Computed values

Calculations on Br$_{3}$CdCl$_{3}$RbSb in #1 (-0.8% [100] uniaxial strain) with DFT (r2SCAN) yield a longest Sb–X distance (X = first-shell neighbor) of 2.841 Å and a mean lateral strain ε$_{lat}$ of 0.361 %.